First-principles data

## tetragonal SnSc3O (P4/mbm)
r2SCAN results
density of states at the Fermi level: 0.60 per eV per atom

## tetragonal In3AgSc4 (P4/mmm)
r2SCAN results
density of states at the Fermi level: 0.61 per eV per atom

## Mg3Zn3Ga8 (Immm)
r2SCAN results
density of states at the Fermi level: 0.31 per eV per atom

## hexagonal Zn3Ag2Y (P6/mmm)
r2SCAN results
density of states at the Fermi level: 0.44 per eV per atom

## tetragonal Ga2In4Ca (P4/nbm)
r2SCAN results
density of states at the Fermi level: 0.29 per eV per atom

## tetragonal ordered Ta0.5Nb0.5Mn (P4/mmm)
r2SCAN results
density of states at the Fermi level: 0.25 per eV per atom

## monoclinic IrLaCa2O6 (P21/c)
r2SCAN results
density of states at the Fermi level: 0.063 per eV per atom

## tetragonal AuTlS2 (P4/mbm)
r²SCAN+rVV10 results
density of states at the Fermi level: 0.035 per eV per atom

## BaZn11Al (C2/m)
r2SCAN results
density of states at the Fermi level: 0.21 per eV per atom

## Sr2Au4Ge3Sb (P-4m2)
r2SCAN results
density of states at the Fermi level: 0.36 per eV per atom

## tetragonal TiPd2Sb (P4/mmm)
r2SCAN results
density of states at the Fermi level: 0.51 per eV per atom

## monoclinic ZnSr2Si (P21/m)
r2SCAN results
density of states at the Fermi level: 0.096 per eV per atom